Calculated properties

| Formula | Symmetry | Case | Method | Result |
|---|---|---|---|---|
| Zn2SnTe4 | P-42m, no. 111 | - | r2SCAN+rVV10 | DOS at EF with SOC 0.009 per eV per atom |
| Ca11InP9 | Iba2, no. 45 | - | r2SCAN meta-GGA | EFG Vzz (In) -5.90 ×10²¹ V/m²; ηQ(In) 0.30; absolute value of eQV_zz/h at the indium nucleus 110 MHz; highest In NQR frequency 18.2 MHz |
| Ca5Ge2P6 | Pbam, no. 55 | - | r2SCAN meta-GGA | average phonon wavenumber 203 cm-1; ΘD from the first moment of the phonon DOS 390 K; width of the largest phonon bandgap 0 cm-1; zero-point energy 37.8 meV per atom; specific heat at constant volume at 298 K 0.558 J g⁻¹ K⁻¹ |
| anti-Ruddlesden–Popper Ba4As2O | - | - | r2SCAN + SOC | electronic band gap at the r2SCAN+SOC level 0.89 eV |
| Ni3Sn4 | C2/m, no. 12 | -1.2% strain applied along the [100] axis | r2SCAN meta-GGA | strain energy Es 1.282 meV per atom; longitudinal stress in uniaxial tension (+) or compression (−) -1.917 GPa |
| TlSe-type InGaSe2 | I4/mcm | - | r2SCAN+rVV10 | mean Bader atomic volume of indium 25.2 Å3; mean Bader atomic volume of gallium 14.0 Å3; mean Bader atomic volume of selenium 31.0 Å3 |
| Y5PdCu4 | P4/mmm, no. 123 | - | r2SCAN meta-GGA | number of electrons in occupied 4d states per Y atom 2.2; normalized first moment of the occupied Y 4d projected density of states about EF -2.05 eV; number of electrons in occupied 4d states per Pd atom 9.3; normalized first moment of the occupied Pd 4d projected density of states about EF -3.44 eV; number of electrons in occupied 3d states per Cu atom 9.7; normalized first moment of the occupied Cu 3d projected density of states about EF -3.14 eV |
| (10-11) Sc4Pd2AuZn surface | R-3m, no. 166 | a half-occupied layer of Zn termination above Sc | r2SCAN meta-GGA | E_vac − EF 3.42 eV |
| LaPd2Pt | P4/mmm, no. 123 | - | r2SCAN meta-GGA | number of electrons in occupied 5d states per Pt atom 9.0; normalized first moment of the occupied Pt 5d projected density of states about EF -2.65 eV |
| Hf2ZrSnS8 | P1 | at 1.5 GPa | r2SCAN+D3(BJ) | orientationally averaged effective hole mass (harmonic average) 0.647 m0 |
| WRuNi2 | P4/mmm, no. 123 | - | r2SCAN meta-GGA | density of states within about 0.2 eV of the Fermi energy 0.670 states/eV per atom; ⟨vF⟩ 2.966 10⁵ m/s; intraband plasma frequency ωp (isotropic average) 4.291 eV; in-plane Drude plasma frequency 4.215 eV; c-axis Drude plasma frequency 4.440 eV; ⟨ρλ⟩ (orientational average) 11.39 10⁻¹⁶ Ω m² |
| Ba5As2O2 | Fmmm, no. 69 | - | r2SCAN+rVV10 | convex hull distance ΔE_hull 31 meV per atom; cohesive energy 4.55 eV per atom; mass per unit volume 5.02 g/cm³ |
| In3Se | Imma, no. 74 | - | r2SCAN+rVV10 | spectral width of the indefinite-permittivity range 0.00 eV; mean interband ε″ (800–2500 nm) 37 |
| Cs2RbMg3H9 | R-3m, no. 166 | -3% strain applied along the [11-20] axis | DFT (PBEsol) | min. optical phonon freq. at Γ (imag. as negative) 57.20 cm-1 |
| La2MgIr4Ge3 | P-4m2, no. 115 | - | r2SCAN meta-GGA | number of electrons in occupied 5d states per La atom 2.1; normalized first moment of the occupied La 5d projected density of states about EF -2.96 eV; number of electrons in occupied 4f states per La atom 0.2; normalized first moment of the occupied La 4f projected density of states about EF -2.10 eV; number of electrons in occupied 5d states per Ir atom 8.2; normalized first moment of the occupied Ir 5d projected density of states about EF -2.87 eV |
| Ba2Pd3As | Pmm2, no. 25 | - | r2SCAN meta-GGA | ⟨q_Bader⟩(Ba) 1.31 e; ⟨q_Bader⟩(Pd) -0.65 e; ⟨q_Bader⟩(As) -0.67 e |